First-principles data

Within r²SCAN, Ca3La4O9 (R32) is found to have a volume of the unit cell (hexagonal axes, Z = 3) of 842.4 Å³.

Within SevenNet-l3i5 (machine-learned potential), CaH12O6Br2 (P321) is found to have a unit cell volume of 235.5 Å³ and a number of formula units Z of 1.

Within PET-OMat-S (machine-learned potential), In3Au4Sb (#8) is found to have a cell volume of 361.1 Å³, a number of atoms in the cell of 16 and a volume per atom of 22.57 Å³.

Within r²SCAN, TiSe3 (P21/m) is found to have a conventional cell volume of 181.0 Å³, a number of atoms in the cell of 8 and a volume per atom of 22.63 Å³.

Within HSE06, Ga2AlCo2Ir (#107) (remark: doubtful) is found to have a volume of the conventional unit cell (Z = 4) of 304.6 Å³ and a volume per atom of 12.69 Å³.

Sc4ZrO (C2/c) was studied in GGA-PBEsol, where its cell volume equals 458.9 Å³ and its number of formula units Z equals 4.

GeSb2S4 (#160) was studied in rVV10, where its unit-cell volume (hexagonal axes, Z = 3) equals 509.3 Å³ and its volume per atom equals 24.25 Å³.

Within r²SCAN, CuAgLi (#156) is found to have a unit cell volume (Z = 1) of 43.51 Å³.

Sn2ScKO6 (#38) was studied in GGA-PBE, where its cell volume V equals 276.2 Å³ and its number of atoms in the cell equals 20.

chloromagnesite (MgCl2) was studied in r2SCAN+rVV10, where its volume of the unit cell (hexagonal axes, Z = 3) equals 217.7 Å³.

InSe (#58) was studied in r2SCAN+D4, where its volume of the conventional unit cell equals 214.5 Å³, its number of formula units Z equals 4 and its volume per atom equals 26.81 Å³.

SrGeO3 (#221) was studied in r²SCAN, where its volume of the unit cell equals 55.20 Å³, its number of formula units Z equals 1 and its volume per atom equals 11.04 Å³.

BeCd3Te4 (#31) was studied in r2SCAN+rVV10, where its volume of the unit cell (Z = 2) equals 496.5 Å³.

Zr2CO (R3m) was studied in LDA, where its cell volume V (hexagonal axes) equals 147.2 Å³ and its number of formula units Z equals 3.

rhombohedral NiNaO2 was studied in MACE-MPA-0 (machine-learned potential), where its unit cell volume (hexagonal axes) equals 123.3 Å³, its number of atoms in the cell equals 12 and its volume per atom equals 10.27 Å³.

A15 AuZr3 (#223) was studied in r²SCAN, where its volume of the conventional unit cell (Z = 2) equals 167.1 Å³.

In2BP3 (#156) was studied in GGA-PBEsol, where its unit cell volume equals 247.1 Å³ and its number of atoms in the cell equals 12.

Within GGA-PBE, PbSi3C2Ge2 (#35) is found to have a cell volume of 277.8 Å³, a number of formula units Z of 2 and a volume per atom of 17.36 Å³.

Within r2SCAN+D3(BJ), HfTeS4 (#12) is found to have a unit cell volume of 282.9 Å³ and a number of formula units Z of 2.

CuHfGe (#187) was studied in r2SCAN+rVV10+SOC, where its conventional cell volume equals 46.92 Å³, its number of atoms in the cell equals 3 and its volume per atom equals 15.64 Å³.

Within r²SCAN, Ca5Cd3 (P4/mmm) is found to have a unit-cell volume of 253.2 Å³ and a number of atoms in the cell of 8.

Pt40Fe15As (#1) was studied in r²SCAN, where its cell volume V (Z = 1) equals 824.9 Å³.

In3Hg2CdSb3S3 (#8) was studied in GGA-PBEsol, where its unit cell volume equals 721.7 Å³ and its number of atoms in the cell equals 24.

Mg2YbSb2 (#164) was studied in r²SCAN, where its unit-cell volume (Z = 1) equals 140.1 Å³.

HfRb3S3 (#12) was studied in r2SCAN+rVV10, where its unit cell volume equals 917.0 Å³ and its number of atoms in the cell equals 28.

In2Te2S (#9) was studied in r2SCAN+rVV10, where its unit cell volume (20 atoms) equals 646.0 Å³ and its volume per atom equals 32.30 Å³.

Within GGA-PBEsol, GaCoFe (#107) is found to have a cell volume (6 atoms) of 69.20 Å³.

Within r2SCAN+D4, Al4InN2P3 (#119) is found to have a unit cell volume of 327.6 Å³, a number of atoms in the cell of 20 and a volume per atom of 16.38 Å³.

Within MACE-MPA-0 (machine-learned potential), SrTeSe (#9) is found to have a conventional cell volume (12 atoms) of 404.8 Å³ and a volume per atom of 33.73 Å³.

Within GGA-PBEsol, AgTaO3 (R3c) is found to have a volume of the conventional unit cell (hexagonal axes) of 358.9 Å³ and a number of atoms in the cell of 30.

Within PET-OMat-S (machine-learned potential), W3Si5C8 (#156) is found to have a volume of the conventional unit cell of 182.8 Å³ and a number of formula units Z of 1.

Mn3Nb2Ta (#123) was studied in GGA-PBEsol, where its unit cell volume (6 atoms) equals 83.21 Å³.